rigid-ion Morse (force field) gives HT-clinoenstatite MgSiO3 a conventional cell volume of 441.5 Å³ and a number of formula units Z of 8.
DFT-PBEsol predicts that In3Ga2Al3P7N [#8] has a unit cell volume (32 atoms) of 660.0 Å³.
hybrid DFT (HSE06) gives the sodium indium aluminum selenide Na2InAlSe4 [#82] a conventional cell volume (16 atoms) of 456.9 Å³ and a volume per atom of 28.56 Å³.
hybrid DFT (HSE06) predicts that Cu2PdZn3 intermetallic [#123] has a cell volume V (Z = 1) of 80.74 Å³.
r2SCAN+rVV10 predicts that SnGeO2 [#74] has a unit cell volume of 495.3 Å³ and a number of formula units Z of 8.
DFT-PBEsol predicts that the vanadium antimonide V2Sb [#139] has a volume of the unit cell (Z = 2) of 91.96 Å³.
EAM (force field) gives TiWCu2 intermetallic [#25] (remark: doubtful: it relaxed to a cell whose proportions differ from the given one's by over 8%) a conventional cell volume of 60.19 Å³, a number of formula units Z of 1 and a volume per atom of 15.05 Å³.
DFT-PBE predicts that YNi intermetallic [#63] has a conventional cell volume of 162.3 Å³ and a number of atoms in the cell of 8.
rev-vdW-DF2 predicts that 1T-PtSe2 [#164] has a unit cell volume of 61.72 Å³, a number of atoms in the cell of 3 and a volume per atom of 20.57 Å³.
DFT (r2SCAN) predicts that NiPd6Ga intermetallic [#123] has a conventional cell volume of 114.6 Å³ and a number of formula units Z of 1.
DFT (r2SCAN) predicts that LaPtGeN [#129] has a volume of the conventional unit cell (8 atoms) of 140.9 Å³.
DFT-PBEsol predicts that the lanthanum yttrium telluride LaYTe3 [#156] has a unit cell volume (Z = 1) of 168.2 Å³.